First-principles data

MACE-MPA-0 (machine-learned potential) gives AlInO3 (space group R-3c) a unit cell volume (hexagonal axes) of 307.6 Å³ and a number of formula units Z of 6. hybrid DFT (HSE06) predicts that rock-salt InP has a unit cell volume (Z = 4) of 164.5 Å³ and a volume per atom of 20.57 Å³. r2SCAN+rVV10 gives YCuSb2 (space group P4/nmm) a unit cell volume of 180.2 Å³ and a number of atoms in the cell of 8. hybrid DFT (HSE06) predicts that Bi2GaO5 (space group C2/c) has a unit cell volume (Z = 8) of 993.3 Å³. DFT (PBEsol) predicts that Cs2NaGaF6 (space group Fm-3m) has a unit cell volume of 648.0 Å³ and a number of formula units Z of 4. DFT (PBEsol) gives TaO2 (space group Pa-3) a unit cell volume (12 atoms) of 127.2 Å³. DFT (r2SCAN) predicts that Zn2SnSiAs4 (space group I-4) has a unit cell volume of 373.2 Å³ and a number of formula units Z of 2. DFT (PBEsol) predicts that Mg4Zn3O7 (space group R3m) has a unit cell volume (hexagonal axes) of 399.7 Å³, a number of atoms in the cell of 42 and a volume per atom of 9.516 Å³.